First-principles data

r2SCAN+rVV10 run on CrS2 (space group R3m, no. 160) finished: electron density-of-states effective mass = 11 m_0, Nc at room temperature = 8.7e+20 cm^-3, energy difference from the first conduction band to the next with the same spin = 0.05 eV, hole effective mass mh* = 4.3 m_0, hole DOS effective mass = 7.1 m_0, effective valence band density of states (300 K) = 4.7e+20 cm^-3
r2SCAN+rVV10 run on TlCuScBr6 (space group C2, no. 5) finished: electron density-of-states effective mass = 10 m_0, Nc at room temperature = 8e+20 cm^-3, energy difference from the first conduction band to the next with the same spin = 2.26 eV, hole effective mass mh* = 1.9 m_0, hole DOS effective mass = 2.8 m_0, effective valence band density of states (300 K) = 1.2e+20 cm^-3
r2SCAN+U run on CaV3O8 (space group C2/m, no. 12) finished: electron density-of-states effective mass = 1.5 m_0, Nc at room temperature = 4.6e+19 cm^-3, energy difference from the first conduction band to the next with the same spin = 0.19 eV, energy separation to the opposite-spin conduction band minimum = 0.51 eV, hole effective mass mh* = 9.6 m_0, hole DOS effective mass = 7.2 m_0
r2SCAN run on BaY2F8 (space group C2/m, no. 12) finished: electron density-of-states effective mass = 1.3 m_0, Nc at room temperature = 3.5e+19 cm^-3, ΔE to next CB = 0.38 eV, hole effective mass mh* = 14 m_0, hole DOS effective mass = 9.4 m_0, effective valence band density of states (300 K) = 7.3e+20 cm^-3
r2SCAN+rVV10 run on C18H28Cl2F10P2Pd (space group P-1, no. 2) finished: electron density-of-states effective mass = 16 m_0, Nc at room temperature = 1.6e+21 cm^-3, ΔE to next CB = 0.89 eV, hole DOS effective mass = 20 m_0, effective valence band density of states (300 K) = 2.3e+21 cm^-3, valence-band separation Ev1 − Ev2 = 0.27 eV
r2SCAN run on CsH5P2O6 (space group C2/c) finished: electron density-of-states effective mass = 1.9 m_0, Nc at room temperature = 6.4e+19 cm^-3, ΔE to next CB = 0.29 eV, hole effective mass mh* = 8.0 m_0, hole DOS effective mass = 9.4 m_0, effective valence band density of states (300 K) = 7.3e+20 cm^-3
r2SCAN+rVV10 run on gamma-NH4I finished: electron density-of-states effective mass = 0.30 m_0, Nc at room temperature = 4.2e+18 cm^-3, ΔE to next CB = 0.37 eV, hole effective mass mh* = 1.2 m_0, hole DOS effective mass = 2.7 m_0, effective valence band density of states (300 K) = 1.1e+20 cm^-3
r2SCAN+U run on Lu2FeTiO6 (space group P-1, no. 2) finished: electron density-of-states effective mass = 6.1 m_0, Nc at room temperature = 3.8e+20 cm^-3, energy difference from the first conduction band to the next with the same spin = 0.00 eV, hole effective mass mh* = 19 m_0, hole DOS effective mass = 17 m_0, effective valence band density of states (300 K) = 1.8e+21 cm^-3